Calculated properties

formula  space group  theory  remark  result
La2Te2S  Cmc21  r²SCAN + spin-orbit coupling  -  undoped Seebeck coefficient (900 K) -445 μV/K
PdBaF4  I4/mcm  r²SCAN + spin-orbit coupling  The undoped crystal's own electrons and holes change the coefficient by 10 μV/K or more up to 10¹⁸ per cm³ at 900 K, and the second set's often at heavier doping and lower temperature too. Those values hang on the gap, and on giving electrons and holes the same relaxation time. r2SCAN usually makes a gap too narrow. HSE06 gives these bands a gap of 3.75 eV; The holes are so heavy that they may hop rather than move in bands, which the calculation assumes  undoped Seebeck coefficient (900 K) -927 μV/K
Rb2SiAs2  Ibam  r²SCAN + spin-orbit coupling  -  undoped Seebeck coefficient (a, 900 K) -542 μV/K; undoped Seebeck coefficient (b, 900 K) 247 μV/K; undoped Seebeck coefficient (c, 900 K) -75 μV/K
BeGeAsP  Cc  r²SCAN + spin-orbit coupling  The undoped crystal's own electrons and holes change the coefficient by 10 μV/K or more up to 10¹⁸ per cm³ at 900 K, and the second set's often at heavier doping and lower temperature too. Those values hang on the gap, and on giving electrons and holes the same relaxation time. r2SCAN usually makes a gap too narrow. HSE06 gives these bands a gap of 1.33 eV  undoped Seebeck coefficient (600 K) 57 μV/K; undoped Seebeck coefficient (900 K) 56 μV/K
ZnCaSi  P63/mmc  HSE06 + spin-orbit coupling  -  undoped Seebeck coefficient (a, 300 K) 6 μV/K; undoped Seebeck coefficient (a, 600 K) 18 μV/K; undoped Seebeck coefficient (a, 900 K) 23 μV/K; undoped Seebeck coefficient (c, 300 K) -117 μV/K; undoped Seebeck coefficient (c, 600 K) -158 μV/K; undoped Seebeck coefficient (c, 900 K) -173 μV/K
ScAlCO  R-3m  HSE06 + spin-orbit coupling  -  undoped Seebeck coefficient (a, 600 K) -70 μV/K; undoped Seebeck coefficient (a, 900 K) -59 μV/K; undoped Seebeck coefficient (c, 600 K) -1085 μV/K; undoped Seebeck coefficient (c, 900 K) -780 μV/K
PbPt5Si  P4/mmm  r²SCAN + spin-orbit coupling  The undoped crystal's own electrons and holes change the coefficient by 10 μV/K or more up to 10²¹ per cm³ at 300 K, up to 10²¹ at 600 K and up to 10²¹ at 900 K, and the second set's often at heavier doping and lower temperature too. Those values, of which some even have their sign reversed, hang on the overlap, and on giving electrons and holes the same relaxation time. HSE06 gives these bands no gap  undoped Seebeck coefficient (a, 300 K) 8 μV/K; undoped Seebeck coefficient (a, 600 K) 15 μV/K; undoped Seebeck coefficient (a, 900 K) 18 μV/K; undoped Seebeck coefficient (c, 300 K) -20 μV/K; undoped Seebeck coefficient (c, 600 K) -36 μV/K; undoped Seebeck coefficient (c, 900 K) -48 μV/K
InSiP3  Pnma  HSE06 + spin-orbit coupling  -  undoped Seebeck coefficient (300 K) -151 μV/K; undoped Seebeck coefficient (600 K) -72 μV/K; undoped Seebeck coefficient (900 K) -39 μV/K
ordered Hg0.2Cd0.8Se  R3m  HSE06 + spin-orbit coupling  -  undoped Seebeck coefficient (a, 600 K) -534 μV/K; undoped Seebeck coefficient (a, 900 K) -376 μV/K; undoped Seebeck coefficient (c, 600 K) -744 μV/K; undoped Seebeck coefficient (c, 900 K) -500 μV/K